Simulation summary

We ran HSE06 on Gd2Ni2In (space group P4/mbm) and found that its volume of the unit cell (10 atoms) is 204.2 Å³. We ran PBE on NbV2Pd5Ni4 (space group Pmmn) and found that its volume of the unit cell is 327.1 Å³ and its number of atoms in the cell is 24.